Computed values

[DFT-r2SCAN] MgPdPt2O6 in Cmmm: rms displacement at 298 K (Mg, a) = 0.114 Å, rms displacement at 298 K (Mg, b) = 0.084 Å, rms displacement at 298 K (Mg, c) = 0.071 Å, rms displacement at 298 K (Pd, a) = 0.052 Å, rms displacement at 298 K (Pd, b) = 0.052 Å, rms displacement at 298 K (Pd, c) = 0.062 Å
[DFT-r2SCAN] beta-V₃S, neutral vacancy on the vanadium sublattice (v_V), 8h site at (0.6, 0.25, 0), V-rich conditions: unrelaxed formation energy = 1.39 eV, change of net moment = 0.0 μB
[r2SCAN+U] Ca₂Cu(PO₄)₂ in P1̄: theoretical band gap = 2.62 eV
[HISS] HgCd5S4Te2 in R3: lowest optical phonon at the zone centre (negative if imaginary) = 34.80 cm⁻¹
[r2SCAN+rVV10] Rb₂NaBi in P6₃/mmc: hole mass (in the ab plane) = 1.7 m_e, hole mass (along c) = 2.8 m_e
[r2SCAN+rVV10] (C₄H₄N₂)(C₆H₂O₂F₄) in P1̄: elastic constant (C45) = 0.6 GPa, elastic constant (C46) = -1.3 GPa, elastic constant (C56) = -2.5 GPa
[DFT-HSE06] anatase TiO₂ in I4₁/amd, N–F defect pair (N_O–F_O) (remark: F_O–N_O(+8) may not be converged; the host may rearrange around N_O(+7); N_O(+7) may not be converged): binding energy (positive if they attract) (Fermi level at the host's own trapped hole's level) = -1.38 eV
[r2SCAN+rVV10] Cs3PaPu2Se6 in C2/m: formation energy = -1.76 eV/atom
[r2SCAN+rVV10] La₄AuSe₂S in P2/m: interband ε2 (3 eV) = 3.9, interband ε2 (5 eV) = 6.3
[DFT-r2SCAN] Sr₂Cu₂ZnO₂Se₂ in I4/mmm: hole mass (in the ab plane) = 0.71 m_e, hole mass (along c) = 33 m_e
[DFT-r2SCAN] MgWN₂ in P6̄m2: magnetic moment = 0.00 μB/atom
[r2SCAN+rVV10 shifted to the HSE06 gap] C₁₆H₁₅ClN₂O₆ in P1̄: refractive index at 589 nm (at 38° from b) = 1.52, refractive index at 589 nm (at 23° from c) = 1.99, refractive index at 589 nm (at 43° from a) = 2.02